formula & space group & functional & result \\
\hline
ordered Cd$_{0.5}$Zn$_{0.5}$Te & R3m & PET-MAD-S 1.6 (machine-learned potential) & unit-cell volume (hexagonal axes, 12 atoms) 381.0 Å³ \\
LiHfIrSn & F$\bar{4}$3m & DFT-r2SCAN & unit-cell volume 264.2 Å³; number of formula units Z 4 \\